NaAgO [I4/mmm, tetragonal]; DFT (r2SCAN); mean Bader basin volume (Na): 8.6 Å³; mean Bader basin volume (Ag): 27.4 Å³; mean Bader basin volume (O): 14.8 Å³
ZnMnPa2O8 [C2, monoclinic]; DFT (r2SCAN); mean Bader basin volume (Zn): 9.0 Å³; mean Bader basin volume (Mn): 7.1 Å³; mean Bader basin volume (Pa): 14.8 Å³; mean Bader basin volume (O): 11.9 Å³
SrC [C2/m, monoclinic]; r²SCAN+rVV10; mean Bader basin volume (Sr): 34.8 Å³; mean Bader basin volume (C): 19.7 Å³
CaLa5Sn3 [P63/mcm, hexagonal]; DFT (r2SCAN); mean Bader basin volume (Ca): 17.9 Å³; mean Bader basin volume (La): 27.8 Å³; mean Bader basin volume (Sn): 44.5 Å³
Ni3Al2 [Fdd2, orthorhombic]; DFT (r2SCAN); mean Bader basin volume (Ni): 15.3 Å³; mean Bader basin volume (Al): 5.9 Å³
Zr2PdCu [Amm2, orthorhombic]; DFT (r2SCAN); mean Bader basin volume (Zr): 15.5 Å³; mean Bader basin volume (Pd): 23.1 Å³; mean Bader basin volume (Cu): 19.2 Å³
KTl2VCl6 [R-3, rhombohedral]; r²SCAN+U+rVV10; mean Bader basin volume (K): 20.2 Å³; mean Bader basin volume (Tl): 33.3 Å³; mean Bader basin volume (V): 9.3 Å³; mean Bader basin volume (Cl): 30.6 Å³
Ag5As [Amm2, orthorhombic]; DFT (r2SCAN); mean Bader basin volume (Ag): 17.3 Å³; mean Bader basin volume (As): 19.4 Å³
Fe2Ni6Ir [C2/m, monoclinic]; DFT (r2SCAN); mean Bader basin volume (Fe): 10.1 Å³; mean Bader basin volume (Ni): 10.9 Å³; mean Bader basin volume (Ir): 16.6 Å³
Rh4Ga3Sn [I4/mmm, tetragonal]; DFT (r2SCAN); mean Bader basin volume (Rh): 16.6 Å³; mean Bader basin volume (Ga): 11.3 Å³; mean Bader basin volume (Sn): 14.8 Å³
C16H14N2O2S [P-1, triclinic]; r²SCAN+rVV10; mean Bader basin volume (C): 9.3 Å³; mean Bader basin volume (H): 6.7 Å³; mean Bader basin volume (O): 15.3 Å³; mean Bader basin volume (N): 15.5 Å³; mean Bader basin volume (S): 24.9 Å³
Cs2Cr(NO3)5 [P3221, trigonal]; r²SCAN+U; mean Bader basin volume (Cs): 36.4 Å³; mean Bader basin volume (Cr): 8.1 Å³; mean Bader basin volume (N): 6.1 Å³; mean Bader basin volume (O): 15.9 Å³